DFT results

Crystal  Symmetry  Theory  Calculated minimum direct band gap [eV]
orthorhombic BiLuBaS₄  Pnma  PBEsol  2.01
hexagonal BeRbSb  P6₃/mmc  HSE06  1.52